DFT results

Formula & Symmetry & System & Theory & Remark & Result \\
\hline
InTe & R3m, #160 & substitutional Se impurity at the Te site (SeTe), 3a site (0, 0, 0.28), most favorable growth conditions for the defect & r²SCAN+rVV10 with HSE06 band edges & - & energy of formation for net charge 0 with the electron chemical potential at the VBM 0.08 eV; energy of formation for net charge -2 with the electron chemical potential at the VBM 2.65 eV \\
InGeS$_3$ & P$\bar{3}$1m, #162 & H interstitial (H$_{\mathrm{i}}$), under the most favorable growth conditions for the defect & r²SCAN+rVV10 with HSE06 band edges & - & energy of formation for net charge +1 with the electron chemical potential at the VBM -0.05 eV; energy of formation for net charge -1 with the electron chemical potential at the VBM 2.84 eV \\
BaIn2O4 & P21/c & In on Ba's site, site 4e at 0.25 0.74 0.31, in the growth that favours it most & r²SCAN with HSE06 band edges & further charges may be stable & energy of formation for net charge +1 with the electron chemical potential at the VBM -1.94 eV \\
Ag$_2$W$_2$O$_7$ & P$\bar{1}$, #2 & substitutional N impurity at the O site (NO), Wyckoff 2i, x = 0.11, y = 0.14, z = 1.0, at equilibrium with the decomposition phases & r²SCAN with HSE06 band edges & - & energy of formation for net charge +1 with the electron chemical potential at the VBM 5.62 eV; energy of formation for net charge 0 with the electron chemical potential at the VBM 4.69 eV; energy of formation for net charge -1 with the electron chemical potential at the VBM 5.66 eV \\
HgCd$_2$S$_3$ & Cmc2$_1$, #36 & substitutional In impurity at the Cd site (InCd), under the most favorable growth conditions for the defect & r²SCAN+rVV10 with HSE06 band edges & - & energy of formation for net charge +1 with the electron chemical potential at the VBM -1.13 eV; energy of formation for net charge 0 with the electron chemical potential at the VBM 0.47 eV \\
WO$_3$ & P$\bar{4}$2$_1$m, #113 & substitutional Cl impurity at the O site (ClO), site 4e, (x, y, z) = (0.24, 0.74, 0.51), μ limit with the lowest defect E$_{form}$ & r²SCAN with HSE06 band edges & further charges may be stable; The perfect crystal gains by a distortion that a defect or a carrier set off in another calculation, so it is probably unstable at 0 K, and these numbers are for the undistorted form & energy of formation for net charge +1 with the electron chemical potential at the VBM -1.48 eV \\
Sb2Se3 & C2/m & Sb on Se's site, site 4i at 0.47 0 0.71, in the growth that favours it most & r²SCAN+rVV10 with HSE06 band edges & - & energy of formation for net charge 0 with the electron chemical potential at the VBM 0.93 eV; energy of formation for net charge -1 with the electron chemical potential at the VBM 0.93 eV \\
BaZn3V2O8(OH)2 & R-3m & Li on Zn's site, in the growth that favours it most & r²SCAN with HSE06 band edges & further charges may be stable; By its imaginary polar vibration the perfect crystal would distort at 0 K, and these numbers are for the undistorted form & energy of formation for net charge -1 with the electron chemical potential at the VBM 2.40 eV \\
Zn3InGaO6 & R3m & Sn on In's site, in the growth that favours it most & r²SCAN with HSE06 band edges & - & energy of formation for net charge +1 with the electron chemical potential at the VBM -2.69 eV; energy of formation for net charge 0 with the electron chemical potential at the VBM 0.08 eV \\
h-BN & - & N on the B site (NB), under the most favorable growth conditions for the defect & r²SCAN+rVV10 with HSE06 band edges & further charges may be stable & energy of formation for net charge +2 with the electron chemical potential at the VBM 3.94 eV; energy of formation for net charge +1 with the electron chemical potential at the VBM 4.17 eV; energy of formation for net charge 0 with the electron chemical potential at the VBM 6.06 eV \\
ZnGaAlO$_4$ & Imma, #74 & Ga on the Al site (GaAl), under the most favorable growth conditions for the defect & r²SCAN with HSE06 band edges & - & energy of formation for net charge 0 with the electron chemical potential at the VBM 0.08 eV \\
In$_2$TeSe$_2$ & I4$_1$md, #109 & native Se interstitial (Se$_{\mathrm{i}}$), under the most favorable growth conditions for the defect & r²SCAN+rVV10 with HSE06 band edges & further charges may be stable & energy of formation for net charge 0 with the electron chemical potential at the VBM 0.66 eV; energy of formation for net charge -2 with the electron chemical potential at the VBM 4.58 eV \\
Na$_2$CuH$_3$ & Cmce, #64 & substitutional Sr impurity at the Na site (SrNa), at (0, 0.05, 0.15), Wyckoff 8f, μ$_i$ from equilibrium with the crystal's decomposition phases & r²SCAN with HSE06 band edges & further charges may be stable & energy of formation for net charge +1 with the electron chemical potential at the VBM -0.87 eV; energy of formation for net charge -1 with the electron chemical potential at the VBM 5.69 eV \\
Ge4SeS3 & P-1 & S vacancy, site 2i at 0.3 0.81 0.85, in the growth that favours it most & r²SCAN+rVV10 with HSE06 band edges & further charges may be stable & energy of formation for net charge +2 with the electron chemical potential at the VBM 0.97 eV; energy of formation for net charge +1 with the electron chemical potential at the VBM 1.47 eV; energy of formation for net charge 0 with the electron chemical potential at the VBM 1.79 eV; energy of formation for net charge -1 with the electron chemical potential at the VBM 2.68 eV; energy of formation for net charge -2 with the electron chemical potential at the VBM 3.47 eV \\
NaTa$_3$O$_8$ & Ibam, #72 & substitutional F impurity at the O site (FO), Wyckoff site 8j, x = 0.01, y = 0.83, z = 0, optimal growth conditions for forming the defect & r²SCAN with HSE06 band edges & further charges may be stable & energy of formation for net charge +1 with the electron chemical potential at the VBM -3.43 eV \\
Al2SbAs & P-4m2 & Sm on Al's site, in the growth that favours it most & r²SCAN+rVV10 with HSE06 band edges & - & energy of formation for net charge +1 with the electron chemical potential at the VBM 2.43 eV; energy of formation for net charge 0 with the electron chemical potential at the VBM 2.26 eV; energy of formation for net charge -1 with the electron chemical potential at the VBM 3.91 eV \\
ZnSnAsP & I2$_1$2$_1$2$_1$, #24 & substitutional C impurity at the As site (CAs), under the most favorable growth conditions for the defect & r²SCAN with HSE06 band edges & - & energy of formation for net charge 0 with the electron chemical potential at the VBM 2.89 eV; energy of formation for net charge -1 with the electron chemical potential at the VBM 2.91 eV \\
CuPt-ordered GaAs$_{0.5}$P$_{0.5}$ & - & P on the Ga site (PGa), 3a site (0, 0, 0), most favorable growth conditions for the defect & r²SCAN with HSE06 band edges & - & energy of formation for net charge +2 with the electron chemical potential at the VBM 0.53 eV; energy of formation for net charge +1 with the electron chemical potential at the VBM 1.38 eV; energy of formation for net charge 0 with the electron chemical potential at the VBM 2.40 eV; energy of formation for net charge -1 with the electron chemical potential at the VBM 4.10 eV; energy of formation for net charge -2 with the electron chemical potential at the VBM 6.16 eV; energy of formation for net charge -3 with the electron chemical potential at the VBM 8.22 eV \\
ordered MoSe$_{0.5}$S$_{1.5}$ & P$\bar{6}$m2, #187 & missing S atom (VS), 2g site at (0, 0, 0.31), under growth conditions most favorable to the defect & r²SCAN+rVV10 with HSE06 band edges & - & energy of formation for net charge 0 with the electron chemical potential at the VBM 1.78 eV; energy of formation for net charge -1 with the electron chemical potential at the VBM 2.66 eV; energy of formation for net charge -2 with the electron chemical potential at the VBM 3.55 eV \\
AgAlSiSe$_4$ & I$\bar{4}$, #82 & substitutional Sr impurity at the Ag site (SrAg), under the most favorable growth conditions for the defect & r²SCAN+rVV10 with HSE06 band edges & - & energy of formation for net charge +1 with the electron chemical potential at the VBM 0.60 eV; energy of formation for net charge -1 with the electron chemical potential at the VBM 5.83 eV \\
ordered Mg$_{0.5}$Cd$_{0.5}$Te & R3m, #160 & H interstitial (H$_{\mathrm{i}}$), under the most favorable growth conditions for the defect & r²SCAN+rVV10 with HSE06 band edges & - & energy of formation for net charge +1 with the electron chemical potential at the VBM 0.99 eV; energy of formation for net charge -1 with the electron chemical potential at the VBM 3.14 eV \\
CuP$_{10}$ & P$\bar{1}$, #2 & missing P atom (VP), Wyckoff position 2i (0.17, 0.13, 0.01), at the chemical potential limit that most favours the defect & r²SCAN+rVV10 with HSE06 band edges & - & energy of formation for net charge 0 with the electron chemical potential at the VBM 2.12 eV; energy of formation for net charge -1 with the electron chemical potential at the VBM 2.55 eV \\
ordered CuIn$_{0.5}$Al$_{0.5}$Te$_2$ & I$\bar{4}$, #82 & H interstitial (H$_{\mathrm{i}}$), under the most favorable growth conditions for the defect & r²SCAN+rVV10 with HSE06 band edges & - & energy of formation for net charge +1 with the electron chemical potential at the VBM 1.39 eV; energy of formation for net charge 0 with the electron chemical potential at the VBM 2.18 eV; energy of formation for net charge -1 with the electron chemical potential at the VBM 2.42 eV \\
Au3NbTe4 & P-43m & Te vacancy, in the growth that favours it most & r²SCAN+rVV10 with HSE06 band edges & - & energy of formation for net charge +2 with the electron chemical potential at the VBM 2.94 eV; energy of formation for net charge +1 with the electron chemical potential at the VBM 2.52 eV; energy of formation for net charge 0 with the electron chemical potential at the VBM 2.15 eV; energy of formation for net charge -1 with the electron chemical potential at the VBM 3.07 eV; energy of formation for net charge -2 with the electron chemical potential at the VBM 4.31 eV; energy of formation for net charge -3 with the electron chemical potential at the VBM 6.24 eV \\
orthorhombic Y2W3O12 & Pbcn & Zr on Y's site, in the growth that favours it most & r²SCAN with HSE06 band edges & - & energy of formation for net charge +1 with the electron chemical potential at the VBM -3.21 eV; energy of formation for net charge 0 with the electron chemical potential at the VBM 1.87 eV; energy of formation for net charge -1 with the electron chemical potential at the VBM 7.57 eV \\
ZnInAlO$_4$ & Cmcm, #63 & substitutional Si impurity at the Al site (SiAl), under the most favorable growth conditions for the defect & r²SCAN with HSE06 band edges & - & energy of formation for net charge +1 with the electron chemical potential at the VBM -2.91 eV \\
La5O2NS4 & C2/m & O vacancy, site 4i at 0.5 0 0.09, in the growth that favours it most & r²SCAN with HSE06 band edges & further charges may be stable & energy of formation for net charge +2 with the electron chemical potential at the VBM -2.31 eV; energy of formation for net charge +1 with the electron chemical potential at the VBM -0.99 eV; energy of formation for net charge 0 with the electron chemical potential at the VBM 1.15 eV \\
SrBe2N2 & I4/mcm & C on N's site, in the growth that favours it most & r²SCAN with HSE06 band edges & - & energy of formation for net charge +1 with the electron chemical potential at the VBM 0.86 eV; energy of formation for net charge 0 with the electron chemical potential at the VBM 1.62 eV; energy of formation for net charge -1 with the electron chemical potential at the VBM 3.60 eV \\
La$_2$Ag$_2$O$_2$TeSe & P4mm, #99 & missing Te atom (VTe), under the most favorable growth conditions for the defect & r²SCAN with HSE06 band edges & - & energy of formation for net charge +2 with the electron chemical potential at the VBM 0.53 eV; energy of formation for net charge +1 with the electron chemical potential at the VBM 1.08 eV; energy of formation for net charge 0 with the electron chemical potential at the VBM 1.67 eV \\
CaBi$_2$O$_4$ & C2/c, #15 & substitutional N impurity at the O site (NO), 8f (0.22, 0.18, 0.16), growth conditions giving the lowest defect formation energy & r²SCAN with HSE06 band edges & - & energy of formation for net charge +1 with the electron chemical potential at the VBM 2.50 eV; energy of formation for net charge 0 with the electron chemical potential at the VBM 3.54 eV; energy of formation for net charge -1 with the electron chemical potential at the VBM 5.12 eV \\
ThNI & P4/nmm, #129 & native Th interstitial (Th$_{\mathrm{i}}$), under the most favorable growth conditions for the defect & r²SCAN+rVV10 with HSE06 band edges & - & energy of formation for net charge +4 with the electron chemical potential at the VBM -2.38 eV; energy of formation for net charge +3 with the electron chemical potential at the VBM -1.38 eV; energy of formation for net charge +2 with the electron chemical potential at the VBM 0.46 eV; energy of formation for net charge +1 with the electron chemical potential at the VBM 2.64 eV; energy of formation for net charge -1 with the electron chemical potential at the VBM 8.32 eV; energy of formation for net charge -2 with the electron chemical potential at the VBM 12.96 eV \\
Sr6TiO8 & Fm-3m & Ti vacancy, in the growth that favours it most & r²SCAN with HSE06 band edges & - & energy of formation for net charge +1 with the electron chemical potential at the VBM 4.02 eV; energy of formation for net charge -1 with the electron chemical potential at the VBM 6.36 eV; energy of formation for net charge -3 with the electron chemical potential at the VBM 8.95 eV; energy of formation for net charge -4 with the electron chemical potential at the VBM 11.13 eV \\